bixbyite Dy2O3, Fe in an interstitial position by r²SCAN with HSE06 band edges (remark: further charges may be stable) → emission width at 300 K (hole capture at charge +1) 0.59 eV
α-GeTe in R3m, rhombohedral, antisite Te on the Ge sublattice by r²SCAN+rVV10 with HSE06 band edges (remark: further charges may be stable) → emission width at 300 K (electron capture at charge +1) 0.22 eV